Compound  Functional  Remark  Base-10 logarithm of the doping limit per cm³
4H polytype of SiC containing 10^17.8 Al dopant atoms/cm³ after 2000 °C growth in a 10^−1 bar hydrogen ambient with anion share 0.1 followed by annealing at 1200 °C  VASP (PBEsol with hybrid band edges)  hydrogen from H2 or its compound with the anion, whichever gives it the lower chemical potential; in holes, at the solubility limit  16.82
Si with 10% Ge, doped with 10^19.55 cm⁻³ B, grown at 650 °C  VASP (PBEsol)  in holes, at the solubility limit  18.91